First-principles data

Formula; Symmetry; Theory; Remark; Result
orthorhombic MgZnSe2 (magnesium zinc selenide); Pna21, No. 33; DFT-HSE06; -; net moment per formula unit 0.00 μB
Pd3AuS4; P42/m; DFT-r2SCAN; -; magnetic moment 0.00 μB per formula unit
cubic Rb2Hg intermetallic; Fm-3m, No. 225; DFT-PBE; -; M_tot 0.00 μB per formula unit
triclinic MgVSiO5; P1, No. 1; r2SCAN+U; -; magnetic moment per formula unit 0.00 μB
ZrNbFeCo3; R3m; DFT-PBEsol; "doubtful; another spin order may be lower"; net magnetisation per formula unit 2.40 Bohr magnetons
trigonal SrSiI; P-3m1, No. 164; optB86b-vdW; -; total magnetic moment per formula unit 0.00 μB
rhombohedral NaCeS2 (sodium cerium sulfide); R-3m, No. 166; MVS; -; total magnetic moment 1.00 μB per formula unit
hexagonal cobalt(II) telluride; P63/mmc, No. 194; DFT-r2SCAN; -; total spin moment 0.00 μB/formula unit
trigonal WMo2N3 (tungsten molybdenum nitride); P3m1, No. 156; DFT-r2SCAN; -; net magnetic moment 0.00 μB per formula unit
L12 FePt3; Pm-3m; DFT-r2SCAN; -; net moment per formula unit 0.00 μB
cubic titania; Fd-3m, No. 227; DFT-r2SCAN; -; total spin moment per formula unit 0.00 μB
tetragonal Mn2Rh7Cu19 intermetallic; P4/mmm, No. 123; DFT-PBE; -; total spin moment 0.00 μB per formula unit
orthorhombic potassium manganate(VI); Cmcm, No. 63; r2SCAN+U; the magnetic order is undecided; magnetic moment 1.00 μB/formula unit
monoclinic Ca3Fe2Ga2O10 (calcium iron gallium oxide); Pc, No. 7; r2SCAN+U; -; net magnetic moment 8.00 μB/formula unit
triclinic sodium peroxodisulfate; P-1, No. 2; DFT-r2SCAN; -; total magnetic moment 0.00 μB per formula unit
tetragonal Ti2Pd9Tl intermetallic; P4/mmm, No. 123; DFT-r2SCAN; -; total spin moment per formula unit 0.00 μB
LiHf5Te10; P-1; r2SCAN+rVV10; -; total magnetic moment 0.00 μB per formula unit
HfZrAg3; P4/nmm; DFT-r2SCAN; -; magnetic moment 0.00 μB per formula unit
monoclinic titanium diphosphide; C2/m, No. 12; DFT-r2SCAN; -; total spin moment per formula unit 0.00 μB
orthorhombic WCrO4 (tungsten chromium oxide); Cmmm, No. 65; DFT-HSE06; not the ground state; magnetic moment 3.09 μB per formula unit
tetragonal Co2Pt2NiAl intermetallic; P4mm, No. 99; DFT (LDA); another spin order may be lower; magnetic moment per formula unit 3.12 μB
cubic Y4PdIn12 intermetallic; Im-3m, No. 229; DFT-r2SCAN; -; net magnetic moment 0.00 μB/formula unit
MnFe4; I4/mmm; r2SCAN-L; another spin order may be lower; net moment 9.84 μB/formula unit
MnAu4; I4/m; DFT-PBEsol; -; magnetic moment 4.07 μB per formula unit